With HSE06, we obtain for silver mercury iodide (Ag2HgI4) (No. 121) a unit cell volume (14 atoms) of 559.2 Å³. With MACE-MPA-0 (machine-learned potential), we obtain for the Co-Pt-Rh compound Co2Pt2Rh3 (No. 160) a unit cell volume (hexagonal axes, 21 atoms) of 293.6 Å³. Calculations on pyrite N2Pt with r2SCAN+rVV10 yield a unit cell volume (Z = 4) of 111.1 Å³. Calculations on Zr5Pb3 (P63/mcm) with r2SCAN-L yield a unit cell volume of 379.8 Å³ and a number of atoms in the cell of 16.